Simulation summary

When TaV2Ru (F-43m) is calculated with DFT (r2SCAN), the unscreened plasma energy of free electrons is 4.95 eV, the lowest plasmon is 10.79 eV, the plasmonic quality −ε1/ε2 at 633 nm is 0.22, the sunlight absorbed by an opaque piece is 36 %, the daylight through a 10 nm film is 15 % and the mean interband ε2 from 800 to 2500 nm is 48.

We ran DFT (r2SCAN) on Zr2TiNi (P4mm) and found that its unscreened plasma energy of free electrons is 3.45 eV, its least unscreened plasma energy over polarisations is 2.99 eV, its lowest plasmon is 16.39 eV, its plasmonic quality −ε1/ε2 at 633 nm is 0.43, its sunlight absorbed by an opaque piece is 35 % and its daylight through a 10 nm film is 22 %.

When Ca2Cu4Ga3Sn (P-4m2) is calculated with DFT (r2SCAN), the unscreened plasma energy of free electrons is 5.40 eV, the least unscreened plasma energy over polarisations is 2.46 eV, the lowest plasmon is 13.12 eV, the plasmonic quality −ε1/ε2 at 633 nm is 0.98, the sunlight absorbed by an opaque piece is 30 % and the daylight through a 10 nm film is 32 %.

When MgPd4Sb2 (P4/mmm) is calculated with DFT (r2SCAN), the unscreened plasma energy of free electrons is 6.45 eV, the lowest plasmon is 15.03 eV, the plasmonic quality −ε1/ε2 at 633 nm is 0.95, the sunlight absorbed by an opaque piece is 34 %, the daylight through a 10 nm film is 65 % and the width of hyperbolic range is 0.00 eV.